DFT results

[SevenNet-l3i5 (machine-learned potential)] rhombohedral KN3 (R-3m): lowest optical phonon at the zone centre (negative if imaginary) = 112.2 cm⁻¹
[hybrid DFT (HSE06)] hexagonal AuCd2Te3Tl (P63/mmc): computed band gap = 0.0 eV